Computed values

## CoF$_5$Sr in C2/c, no. 15
r2SCAN+U results
maximum phonon frequency: 674 cm-1
highest zone-centre LO frequency: 674 cm-1
average phonon frequency: 255 cm-1
Θ$_D$ from the first moment of the phonon DOS: 489 K
widest gap in the phonon density of states: 31 cm-1
zero-point energy (ZPE): 47.4 meV atom⁻¹

## Cu$_3$NbS$_3$Se in R3m, no. 160
r²SCAN results
maximum phonon frequency: 437 cm-1
highest zone-centre LO frequency: 437 cm-1
average phonon frequency: 199 cm-1
Θ$_D$ from the first moment of the phonon DOS: 382 K
widest gap in the phonon density of states: 101 cm-1
zero-point energy (ZPE): 37.0 meV atom⁻¹